crystal; symmetry; system; method; remark; result
copper indium gallium telluride Cu2InGaTe4; I-42m, no. 121; p-type transport; HSE06+SOC; -; "highest power factor over relaxation time (300 K) 5.0 ×10¹⁰ W/(m K² s); highest power factor over relaxation time (600 K) 15 ×10¹⁰ W/(m K² s); highest power factor over relaxation time (900 K) 32 ×10¹⁰ W/(m K² s)"
lutetium niobate; P2/c, no. 13; -; r2SCAN with HSE06 band edges; only lower bounds; p type limit above valence band 1.22 eV
ZrTiSe2Te2; P3m1; -; rVV10; without LO-TO splitting; top optical phonon 265 cm-1
barium calcium tungstate; I4/m, no. 87; Ca-site vacancy; r2SCAN with HSE06 band edges; -; "transition level below conduction band (+4/+3) 3.17 eV; transition level above valence band (+3/-2) 1.45 eV; transition level below conduction band (+3/-2) 2.87 eV"